At the DFT-PBEsol level, HfPtSi (space group F-43m, no. 216) shows a cell volume V of 219.9 Å³ and a number of atoms in the cell of 12.
At the hybrid DFT (HSE06) level, Ba7HfSn6O21 (space group P4/mmm) shows a cell volume V of 492.8 Å³ and a number of formula units Z of 1.
At the DFT (r2SCAN) level, Zr2Al4C5 (space group R-3m, no. 166) shows a cell volume V (hexagonal axes, 33 atoms) of 396.7 Å³.
At the DFT (r2SCAN) level, ZrSnSiO6 (space group P2/c, no. 13) shows a cell volume V of 850.3 Å³ and a number of formula units Z of 8.
According to DFT (r2SCAN), Zn2Sn2SbP3 (space group R3m, no. 160) has a cell volume V (hexagonal axes, 24 atoms) of 593.0 Å³.
At the MACE-MPA-0 (machine-learned potential) level, BeCd2Zn5Te8 (space group R3m, no. 160) shows a cell volume V (hexagonal axes, 48 atoms) of 1466 Å³.
At the DFT (r2SCAN) level, pyrochlore Y2V2O7 shows a cell volume V of 998.8 Å³, a number of atoms in the cell of 88 and a volume per atom of 11.35 Å³.
According to SevenNet-l3i5 (machine-learned potential), Ga2S2Te (space group I41md, no. 109) has a cell volume V of 543.1 Å³ and a number of atoms in the cell of 20.
According to DFT (r2SCAN), MgMnSi (space group P4/nmm, no. 129) (remark: doubtful) has a cell volume V (Z = 2) of 94.64 Å³.
At the DFT-PBEsol level, BaSrCa2Sn2 (space group Pmn21) shows a cell volume V (12 atoms) of 422.5 Å³.
At the r²SCAN+rVV10 level, Au3Sb (space group I4/mmm, no. 139) shows a cell volume V of 152.7 Å³ and a number of formula units Z of 2.
At the hybrid DFT (HSE06) level, Cs3H2F (space group Cmmm, no. 65) shows a cell volume V (Z = 4) of 734.9 Å³.
At the DFT-PBEsol level, NaLiZnSeS (space group Cm, no. 8) shows a cell volume V of 384.2 Å³ and a number of atoms in the cell of 20.
According to DFT (r2SCAN), NpNiSi (space group Pnma) has a cell volume V of 203.8 Å³ and a number of atoms in the cell of 12.
At the DFT-PBE level, In4N3F3 (space group C2, no. 5) shows a cell volume V (20 atoms) of 298.0 Å³.
At the MACE-MPA-0+D3(BJ) (machine-learned potential) level, K2SrH2Br2 (space group P4/mmm, no. 123) shows a cell volume V of 220.7 Å³ and a number of atoms in the cell of 7.
At the DFT-PBEsol level, MoSi2-type AlAu2 shows a cell volume V of 97.76 Å³, a number of atoms in the cell of 6 and a volume per atom of 16.29 Å³.
At the DFT (r2SCAN) level, CrTiSe4 (space group P2/m, no. 10) shows a cell volume V of 132.4 Å³, a number of atoms in the cell of 6 and a volume per atom of 22.06 Å³.
At the DFT-PBEsol level, Li2AgAsSe4 (space group I-42m, no. 121) shows a cell volume V of 375.2 Å³ and a number of formula units Z of 2.
At the DFT-PBE level, Fe5GaC2 (space group I4/mcm, no. 140) shows a cell volume V (32 atoms) of 318.1 Å³.
At the MACE-MPA-0 (machine-learned potential) level, Au6Ag5Ge (space group C2/m, no. 12) shows a cell volume V (24 atoms) of 432.9 Å³.
At the DFT (r2SCAN) level, kalsilite (KAlSiO4) (space group P63, no. 173) shows a cell volume V of 201.8 Å³ and a number of atoms in the cell of 14.
According to DFT-PBE, NaLaHfZrO6 (space group I-4, no. 82) has a cell volume V (Z = 2) of 272.7 Å³.
At the r²SCAN+rVV10 level, Sc(SO4)Cl (space group Pnma) shows a cell volume V (28 atoms) of 435.7 Å³.